Computed values

K2ZrTeO6 [Fm-3m]
functional: r²SCAN
cell volume V: 519.9 Å³
number of formula units Z: 4
volume per atom: 13.00 Å³

monoclinic Tl₃Sc₂USe₆ [C2/m]
functional: r2SCAN+rVV10
unit cell volume (24 atoms): 650.6 Å³

monoclinic BaNiTe₃ [P2₁/c]
functional: r²SCAN
volume of the conventional unit cell (80 atoms): 2567 Å³

rhombohedral Bi₂Sb₂Te₃ [R3̄m]
functional: r²SCAN
volume of the conventional unit cell (hexagonal axes, 21 atoms): 724.9 Å³

Ti2Nb2C3 [R-3m]
functional: OFR2
unit cell volume (hexagonal axes, Z = 3): 247.0 Å³
volume per atom: 11.76 Å³

hexagonal Zr₃Ga [P6₃/mmc]
functional: r²SCAN
cell volume: 165.3 Å³
number of formula units Z: 2

rhombohedral Ga₅Ti₆O₁₆ [R3̄m]
functional: r²SCAN
conventional cell volume (hexagonal axes): 1004 Å³
number of atoms in the cell: 81

trigonal YGaN₂ [P3m1]
functional: r2SCAN+rVV10
volume of the unit cell (Z = 1): 58.98 Å³
volume per atom: 14.75 Å³

orthorhombic Y₂Ag₅Al₅ [Pmmm]
functional: r²SCAN
unit cell volume (Z = 1): 225.7 Å³

monoclinic Sc₂BAl₃N₆ [Cm]
functional: GGA-PBEsol
conventional cell volume: 269.7 Å³
number of formula units Z: 2

orthorhombic FeAlVO₄ [Imma]
functional: r2SCAN+rVV10
cell volume V (28 atoms): 279.4 Å³

monoclinic NaNiTc₂O₆ [C2/m]
functional: r2SCAN+U
unit cell volume: 258.8 Å³
number of formula units Z: 2

rhombohedral Mg₂GaIn₃O₈ [R3m]
functional: r²SCAN
unit cell volume (hexagonal axes): 506.5 Å³
number of atoms in the cell: 42

elpasolite K₂NaCrF₆
functional: PBE+U
unit cell volume: 600.4 Å³
number of formula units Z: 4

rhombohedral Cu₈SF₆ [R3̄]
functional: GGA-PBEsol
unit cell volume (hexagonal axes, 45 atoms): 529.8 Å³

tetragonal ReAlGe [I4mm]
functional: r²SCAN
unit cell volume (6 atoms): 85.32 Å³